compound & symmetry & case & functional & 300 K Seebeck coefficient when doped to 1e+18 carriers per cubic centimeter [μV K⁻¹] & 300 K Seebeck coefficient when doped to 1e+19 carriers per cubic centimeter [μV K⁻¹] & 300 K Seebeck coefficient when doped to 1e+20 carriers per cubic centimeter [μV K⁻¹] & 300 K Seebeck coefficient when doped to 1e+21 carriers per cubic centimeter [μV K⁻¹] \\
\hline
RbNdTe₂ & R3̄m & electron carriers & DFT-HSE06 & -524 & -328 & -147 & -42 \\